Simulation summary

According to perturbation theory (r2SCAN), As1 Cd1 (No. 61) (temperature: 900, bands: hse06, carriers: electrons, doping: 19) has an optical dielectric constant (AMSET input) of 17.5.